First-principles data

Formula, Space group, Method, Result
ReO3-type molybdenum trioxide, Pm-3m, PET-MAD-S 1.6 (machine-learned potential), cell volume V (Z = 1) 54.51 Å³
rhombohedral PbCrF6, R-3m, PBEsol, "cell volume V (hexagonal axes, Z = 3) 303.8 Å³"
tetragonal ScAlN2, P4/mmm, LDA, cell volume V 38.71 Å³; number of formula units Z 1
monoclinic Sr2ZnGeN, P21/m, r²SCAN, cell volume V (Z = 2) 232.5 Å³
Ac2PtPb, Fm-3m, r²SCAN, cell volume V 504.0 Å³; number of atoms in the cell 16; volume per atom 31.50 Å³
PdTe2, P-3m1, r2SCAN+rVV10, cell volume V 73.75 Å³; number of formula units Z 1
monoclinic PdPt, C2/m, r²SCAN, cell volume V (Z = 4) 120.5 Å³; volume per atom 15.07 Å³
KRuO3, Pm-3m, r²SCAN, cell volume V 58.45 Å³; number of atoms in the cell 5
rhombohedral Ti3WCo8, R3m, PBEsol, cell volume V (hexagonal axes) 419.5 Å³; number of formula units Z 3; volume per atom 11.65 Å³
tetragonal germanium phosphide, -, PET-OMAD-S (machine-learned potential), cell volume V (4 atoms) 70.10 Å³; volume per atom 17.53 Å³
Zn3TeO6, R-3, r²SCAN, "cell volume V (hexagonal axes, 60 atoms) 672.0 Å³; volume per atom 11.20 Å³"
monoclinic RbGeBrI2, Cm, PBE, cell volume V (Z = 2) 445.0 Å³
CaAuAs, P-6m2, mBEEF, cell volume V (3 atoms) 68.44 Å³
trigonal MnFeTe2, P-3m1, PBEsol, cell volume V (Z = 1) 74.78 Å³
Cu2InAlTe4, I-4, SevenNet-l3i5+D3(BJ) (machine-learned potential), cell volume V 452.4 Å³; number of formula units Z 2
orthorhombic K3TaO4, Pmn21, r²SCAN, cell volume V (16 atoms) 345.6 Å³; volume per atom 21.60 Å³
trigonal KNbTeO6, P-31c, r²SCAN, cell volume V (Z = 2) 286.2 Å³
orthorhombic tin carbide, Pnnm, PET-MAD-S 1.6 (machine-learned potential), cell volume V 128.7 Å³; number of atoms in the cell 8; volume per atom 16.09 Å³
tetragonal LaCuSbO, P4/nmm, PBE, cell volume V (8 atoms) 166.9 Å³
Cs2Tl3AgF12, R-3m, r²SCAN, cell volume V (hexagonal axes) 1082 Å³; number of formula units Z 3; volume per atom 20.03 Å³
orthorhombic Cu2HgPbSe2Te2, Fmm2, PBEsol, cell volume V 881.5 Å³; number of formula units Z 4
orthorhombic SnGeSe2, Pmmm, PET-OMAD-S (machine-learned potential), cell volume V 95.73 Å³; number of formula units Z 1
orthorhombic FrCuThS3, Cmcm, r2SCAN+rVV10, cell volume V (24 atoms) 672.2 Å³
trigonal ZrSSe, P3m1, MACE-MPA-0+D3(BJ) (machine-learned potential), cell volume V 70.07 Å³; number of formula units Z 1; volume per atom 23.36 Å³